Calculated properties

We ran r2SCAN on BiGeF5 (P1) and found that its powder SHG coefficient is 1.74 pm/V, its max. d_SHG (all polarizations parallel) is 3.97 pm/V and its Miller's delta is 0.243 pm/V.

We ran HSE03 on Ba2GeS3 (C2/c, no. 15) and found that its onset energy of strong light absorption (abs. coeff. 10/μm) is 3.329 eV, its reflectivity at 589 nm is 20.44 %, its n at 589 nm is 2.650, its extinction coefficient κ (λ = 589 nm) is 0.000 and its extinction coefficient κ (λ = 193 nm) is 1.243.

When AgMnPaS4 (Imma, no. 74) is calculated with r2SCAN, the absolute local spin moment on Mn including SOC is 4.26 Bohr magnetons.

We ran r2SCAN+U+rVV10 on CuMg9O10 (C2/m, no. 12) and found that its atomic volume is 9.2 Å^3/atom.

When S vacancy in Cu2ZnSnS4 (I-4) (in the growth that favours it most) is calculated with r2SCAN with HSE06 band edges (remark: further charges may be stable), the defect formation energy of the 0 charge state for E_F at the valence band edge is 1.12 eV.

When ordered K2Mg0.5Cd0.5Sn (P-6m2, no. 187) is calculated with r2SCAN, the theoretical band-gap energy is 0.00 eV.

We ran r2SCAN on RhPtZnGa (F-43m, no. 216) and found that its minimum Pt–Ga interatomic distance is 2.62 Å, its minimum Pt–Zn interatomic distance is 2.62 Å and its minimum Rh–Zn interatomic distance is 2.62 Å.

When CaS2 (C2/c, no. 15) is calculated with LDA, the theoretical minimum vertical band gap is 1.073 eV.

We ran HSE03 on Rh (P6_3/mmc, no. 194) (+2% biaxial strain in the (0001) plane) and found that its theoretical band-gap energy is 0.00 eV. In the lab, unstrained Rh (phase not stated) shows a band gap of 0 eV (a metal, no gap).

We ran HSE06 on a bismuth dopant on a tin site (Bi_Sn) in Mg2SnZnO4 (Pm, no. 6) (1 in 4) and found that its theoretical largest spacing between adjacent energy levels near the Fermi level is 1.491 eV and its theoretical energy of the lowest unoccupied state relative to the highest occupied state is 0.000 eV.

We ran r2SCAN shifted to the HSE06 gap on SrY2PdO5 (P4/mbm, no. 127) and found that its E_onset (direct absorption, α = 1/μm) is 4.26 eV, its theoretical blueshift of the absorption onset from the bandgap is 0.23 eV, its E_onset (direct absorption, α = 10/μm) is 4.44 eV, its α_dir(589 nm) is 0.00 per μm and its theoretical maximum power conversion efficiency of a 0.5 μm thick solar cell from direct absorption is 0.0 %.

When C18H14BrN (P1, no. 1) is calculated with r2SCAN+SOC, the r2SCAN+SOC band gap is 3.20 eV.

When CaUV2O9 (Pmn2_1, no. 31) is calculated with r2SCAN, the mean Bader basin volume V_Bader of Ca is 12.2 Å³, the mean Bader basin volume V_Bader of U is 14.3 Å³, the mean Bader basin volume V_Bader of V is 7.7 Å³ and the mean Bader basin volume V_Bader of O is 17.6 Å³.

We ran PBEsol on CaCu2SiO4 (I-42m, no. 121) and found that its theoretical band-gap energy is 0.28 eV.

We ran rVV10 on Pt3SO5 (R3) and found that its enthalpy of formation is -0.56 eV/atom.

We ran r2SCAN+rVV10 on CsTlGa2Cl8 (R-3, no. 148) and found that its EFG tensor eigenvalue V_zz for Cs is -4.90 ×10²¹ V/m², its Cs-site field-gradient asymmetry parameter is 0.00, its magnitude of the Cs quadrupole coupling constant is 0.407 MHz, its position of the highest-frequency peak in the cesium NQR spectrum is 0.087 MHz, its EFG tensor eigenvalue V_zz for Tl is 0.75 ×10²¹ V/m² and its Tl-site field-gradient asymmetry parameter is 0.00.

We ran r2SCAN on chalcopyrite BeSiP2 and found that its ρ is 2.46 g cm⁻³, its energy relative to competing phases is -153 meV atom⁻¹ and its cohesive energy E_c is 4.26 eV/atom.

We ran r2SCAN+rVV10 on C14H14Br4O5 (P-1, no. 2) and found that its hole effective mass at 3 degrees from the direction perpendicular to the ab plane is 5.8 m₀, its hole effective mass at 3° from the normal to the bc plane is 11 m₀ and its hole effective mass at 3° from the b axis is 26 m₀.

We ran r2SCAN on La2ScSbO7 (Imma, no. 74) and found that its Sb 5s orbital occupancy per atom is 0.7, its Sb 5s-band center vs. VBM (occupied states) is -7.88 eV, its Sb 5p orbital occupancy per atom is 1.1, its Sb 5p-band center vs. VBM (occupied states) is -4.53 eV, its O 2p orbital occupancy per atom is 4.9 and its O 2p-band center vs. VBM (occupied states) is -2.08 eV.

We ran GFN1-xTB (tight binding) on GeSi8C (R3m, no. 160) (-1.5% uniaxial strain along [11-20]) (remark: doubtful: this method may have relaxed the cell to another structure than the given one) and found that its atomic volume is 20.4 Å^3/atom.

When L12 TiPt3 (-3% uniaxial strain along [110]) is calculated with r2SCAN, the Fermi velocity averaged over the Fermi surface is 2.777 10⁵ m/s, the strain energy is 15.81 meV atom⁻¹ and the uniaxial stress (tension positive) is -11.91 GPa.

We ran r2SCAN+rVV10 on Pd3AuBi8 (R-3) and found that its EFG tensor eigenvalue V_zz for Pd is -0.76 ×10²¹ V/m², its Pd-site field-gradient asymmetry parameter is 0.30, its magnitude of the Pd quadrupole coupling constant is 12.1 MHz and its position of the highest-frequency peak in the palladium NQR spectrum is 3.58 MHz.

We ran r2SCAN with HSE06 band edges on an antimony-site vacancy (V_Sb) in WSb2O6 (P-1, no. 2) (site 2i at 0.42 0.37 0.33, in the growth that favours it most) and found that its defect formation energy of the +1 charge state for E_F at the valence band edge is 3.12 eV, its defect formation energy of the 0 charge state for E_F at the valence band edge is 4.33 eV, its defect formation energy of the -1 charge state for E_F at the valence band edge is 5.05 eV and its defect formation energy of the -3 charge state for E_F at the valence band edge is 7.49 eV.

When K2PoCl6 (P2_1/c, no. 14) is calculated with r2SCAN+rVV10, the enthalpy of formation is -1.61 eV/atom.

When CaMgIn6 (P-6m2, no. 187) is calculated with r2SCAN, the bulk elastic modulus is 42 GPa.

We ran r2SCAN on Li3TlZn4F12 (Im-3, no. 204) and found that its enthalpy of formation is -2.66 eV/atom.

When a rhodium-on-zinc antisite (Rh_Zn) in ZnRh2O4 (Fd-3m, no. 227) is calculated with r2SCAN with HSE06 band edges, the emission linewidth at 300 K for hole capture by the -1 charge state is 0.25 eV.

When BaAgInTe3 (P2_1/m, no. 11) is calculated with r2SCAN+rVV10, the C11 is 39.0 GPa, the C12 is 23.8 GPa, the C13 is 26.2 GPa, the C22 is 64.5 GPa, the C23 is 28.7 GPa and the C33 is 72.8 GPa.

We ran r2SCAN on Ag12Zn2Ga5 (C2/m, no. 12) and found that its EFG tensor eigenvalue V_zz for Zn is -2.80 ×10²¹ V/m², its Zn-site field-gradient asymmetry parameter is 0.37, its magnitude of the Zn quadrupole coupling constant is 8.27 MHz and its position of the highest-frequency peak in the zinc NQR spectrum is 2.42 MHz.

When MgS (P4_2/mnm, no. 136) (-1% biaxial strain in the (110) plane) is calculated with r2SCAN, the softest optical mode frequency at q = 0 (negative if unstable) is 56.05 1/cm, the average lattice thermal conductivity at 300 K is 18.72 W/(m·K), the phonon thermal conductivity κ_ph in the plane normal to c at 300 K is 16.69 W/(m·K), the κ_L,c(300 K) is 22.79 W/(m·K) and the average lattice thermal conductivity of the isotopically pure crystal at 300 K is 19.34 W/(m·K).

When LBO (LiB3O5) (Pna2_1, no. 33) is calculated with r2SCAN (remark: signs depend on the cell's orientation), the frequency-doubling coefficient d32 is -0.87 pm/V, the frequency-doubling coefficient d31 is 0.67 pm/V and the frequency-doubling coefficient d33 is 0.08 pm/V.

When MgCuN (P4_2/mmc, no. 131) is calculated with MACE-MPA-0 (machine-learned potential), the shear modulus (VRH average) is 51.70 GPa, the VRH-averaged elastic modulus E is 134.0 GPa, the C11 is 285.6 GPa, the C12 is 77.04 GPa, the C13 is 41.10 GPa and the C33 is 151.7 GPa.